## Rb2NaSbSeS3 (Cm)
r2SCAN+rVV10 results
cell volume V (16 atoms): 464.3 Å³
volume per atom: 29.02 Å³

## MgBe2HgTe4 (P-42m)
r2SCAN+D3(BJ) results
cell volume V (8 atoms): 221.4 Å³

## PbGeSi3 (R3m)
PET-MAD-S 1.6 (machine-learned potential) results
cell volume V (hexagonal axes, Z = 6): 735.1 Å³

## KAg2PTe4 (I-42m)
HSE06 results
cell volume V (16 atoms): 525.8 Å³

## C54 titanium disilicide
vdW-DF3-opt2 results
cell volume V: 337.4 Å³
number of formula units Z: 8
volume per atom: 14.06 Å³

## ScAu6Zn (P4/mmm)
PBEsol results
cell volume V: 135.6 Å³
number of atoms in the cell: 8
volume per atom: 16.94 Å³

## tungsten diarsenide (C2/m)
r²SCAN results
cell volume V: 204.1 Å³
number of atoms in the cell: 12

## Sr2Ag2PtO2Se2 (I4/mmm)
SOGGA11 results
cell volume V (Z = 2): 351.8 Å³

## TiCu3S4 (P-43m)
HSE12s+SOC results
cell volume V (Z = 1): 173.1 Å³
volume per atom: 21.64 Å³

## beta-tin elemental silicon (I41/amd)
GFN1-xTB (tight binding) results
cell volume V: 67.26 Å³
number of atoms in the cell: 4

## Cu2In9N8 (I-4m2)
r²SCAN results
cell volume V: 601.9 Å³
number of formula units Z: 2

## Rb2Ni2(SO4)3 (P213)
r2SCAN+U results
cell volume V: 982.7 Å³
number of formula units Z: 4

## Cs2AgSb (Cmcm)
GAM results
cell volume V (Z = 4): 761.3 Å³
volume per atom: 47.58 Å³

## Hf2Zr2C (P-3m1)
LDA results
cell volume V (Z = 1): 90.38 Å³

## CaGe3S4 (Pm)
LDA results
cell volume V: 161.3 Å³
number of formula units Z: 1

## CuAuSc2S4 (Pmc21)
r2SCANh results
cell volume V (Z = 2): 315.2 Å³